DFT results

r2SCAN+U shifted to the HSE06 gap predicts that Mn<sub>2</sub>Nb<sub>3</sub>VO<sub>12</sub> in #7 has a calculated energy difference ΔE (absorption onset minus band gap) of 0.04 eV, a photon energy hν at the 10 per micron onset of direct absorption of 2.88 eV, an α<sub>dir</sub>(589 nm) of 0.00 per μm and an ideal solar cell efficiency for a 0.5 μm thick absorber with direct absorption only of 14.1 %.
r2SCAN shifted to the HSE06 gap predicts that K<sub>2</sub>BaRuO<sub>4</sub> in #119 has a calculated energy difference ΔE (absorption onset minus band gap) of 0.13 eV, a photon energy hν at the 10 per micron onset of direct absorption of 3.67 eV, an α<sub>dir</sub>(589 nm) of 6.3 per μm and an ideal solar cell efficiency for a 0.5 μm thick absorber with direct absorption only of 19.0 %.
r2SCAN+rVV10 shifted to the HSE06 gap predicts that Na<sub>5</sub>AuSb<sub>2</sub> in #166 has a calculated energy difference ΔE (absorption onset minus band gap) of 0.88 eV, a photon energy hν at the 10 per micron onset of direct absorption of 1.84 eV and an ideal solar cell efficiency for a 0.5 μm thick absorber with direct absorption only of 9.9 %.
r2SCAN+rVV10 shifted to the HSE06 gap gives PtSc<sub>7</sub>Br<sub>12</sub> in #148 a calculated energy difference ΔE (absorption onset minus band gap) of 0.10 eV, a photon energy hν at the 10 per micron onset of direct absorption of 1.73 eV and an ideal solar cell efficiency for a 0.5 μm thick absorber with direct absorption only of 26.5 %.